Calculated properties

r²SCAN run on ZnSnSi2O6 (space group C2/c, No. 15) finished: elastic modulus c46 = 1.7 GPa